Calculated properties

Crystal, Symmetry, Theory, Result
C16H10O4, P21/c, r²SCAN+rVV10, "b-axis hole mass m_h,b 1.4 m_0; hole effective mass along the c axis 1.5 m_0; m_h* (⊥ bc plane) 5.0 m_0"
Pb2CuNpO6, "C2/m, monoclinic", DFT (r2SCAN), "b-axis hole mass m_h,b 2.0 m_0; effective hole mass along a direction tilted 2° from the c axis 2.8 m_0; valence-band hole effective mass at an angle of 2° to the reciprocal axis a* 10 m_0"
NaInNpBr6, "P-31c, trigonal", r²SCAN+rVV10, valence-band hole effective mass within the ab plane 0.96 m_0; hole effective mass along the c axis 0.66 m_0
NaBa4F10, C2/m, DFT (r2SCAN), "m*_h,a 9.9 m_0; b-axis hole mass m_h,b 10 m_0"
KHTeO3, "P-1, triclinic", DFT (r2SCAN), effective mass of holes in a direction inclined at 16° to [011] 1.5 m_0; m_h* (19° from b) 3.8 m_0; valence-band hole effective mass at an angle of 12° to the reciprocal axis a* 9.8 m_0
Mg2UMoO6, R3, r²SCAN+U, valence-band hole effective mass within the ab plane 8.0 m_0; hole effective mass along the c axis 6.2 m_0
CmOCl, "P4/nmm, tetragonal", DFT (r2SCAN), valence-band hole effective mass within the ab plane 2.1 m_0
Ba2P7Br, P21/m, r²SCAN+rVV10, "b-axis hole mass m_h,b 0.24 m_0; effective hole mass along a direction 4° from the a axis 3.3 m_0; effective hole mass along a direction tilted 4° from the normal to the a–b plane 28 m_0"
TaOCl2, "C2/m, monoclinic", r²SCAN+rVV10, "valence-band hole effective mass at an angle of 6° to the reciprocal axis a* 17 m_0; b-axis hole mass m_h,b 19 m_0; effective hole mass along a direction tilted 6° from the c axis 23 m_0"
Fr2InBr5, I4mm, r²SCAN+rVV10, valence-band hole effective mass within the ab plane 1.9 m_0; hole effective mass along the c axis 39 m_0
V2OF5, "Pc, monoclinic", r²SCAN+U, "effective hole mass along a direction 12° from the a axis 5.1 m_0; effective hole mass along a direction tilted 12° from the normal to the a–b plane 6.5 m_0; b-axis hole mass m_h,b 20 m_0"
NpCl2F, "Cm, monoclinic", r²SCAN+rVV10, "b-axis hole mass m_h,b 32 m_0"
Na3AsO3S, R3c, DFT (r2SCAN), valence-band hole effective mass within the ab plane 18 m_0; hole effective mass along the c axis 2.3 m_0
Fe2(TeO3)Cl2, P21/m, r²SCAN+U+rVV10, "effective mass of holes in the [101] direction 3.8 m_0; effective hole mass along a direction 20° from the a axis 15 m_0; b-axis hole mass m_h,b 41 m_0"
Eu2(CN2)Cl2, "C2/m, monoclinic", DFT (r2SCAN), "effective hole mass along a direction 2° from the a axis 10 m_0; b-axis hole mass m_h,b 28 m_0"
CsReO2Cl4, P21/c, DFT (r2SCAN), "effective hole mass along a direction 16° from the a axis 6.9 m_0; b-axis hole mass m_h,b 18 m_0; effective hole mass along a direction tilted 16° from the normal to the a–b plane 20 m_0"